First-principles data

Ga-Al compound Ga2Al3 in R-3m, #166, spin-orbit: if heavy
functional: r2SCAN with the coupling to phonons
r2SCAN electronic specific heat coefficient γ, including any spin-orbit correction: 6.79 mJ/(mol K²)

lanthanum scandium oxide (LaSc2O4) in Cmcm, #63
functional: r2SCAN with the coupling to phonons
r2SCAN electronic specific heat coefficient γ, including any spin-orbit correction: 3.70 mJ/(mol K²)